Calculated properties

Nb5In (P4/mmm) | PET-OMat-S (machine-learned potential) | conventional cell volume: 113.7 Å³ | number of atoms in the cell: 6
Ba1 N1 Nd3 (Pm-3m) | DFT-r2SCAN | volume of the conventional unit cell (Z = 1): 143.0 Å³
Cr3 K1 O8 Si1 (Cm) | DFT-r2SCAN | conventional cell volume (Z = 2): 268.1 Å³ | volume per atom: 10.31 Å³
ordered SrNiSn<sub>0.5</sub>Si<sub>1.5</sub> (Cm) | DFT-PBEsol | unit cell volume: 615.0 Å³ | number of atoms in the cell: 32
C26H10N4O4 (P-1) | rVV10 | unit cell volume (Z = 1): 472.5 Å³ | volume per atom: 10.74 Å³
Mo1 N2 Sc1 (P3m1) | DFT-r2SCAN | unit cell volume (32 atoms): 337.0 Å³ | volume per atom: 10.53 Å³
ZnSnN2 (P3m1) | PBE+D3(BJ) | cell volume V (Z = 1): 54.53 Å³ | volume per atom: 13.63 Å³
As1 In1 Se1 Zn1 (R3m) | PET-OMat-S (machine-learned potential) | unit cell volume (hexagonal axes, 12 atoms): 322.8 Å³ | volume per atom: 26.90 Å³